Simulation summary

Q: What does r2SCAN give for orthorhombic CoAs$_2$ (cobalt diarsenide) (Pnnm)?
A: The electronic DOS at the Fermi energy is 0.28 per eV per atom.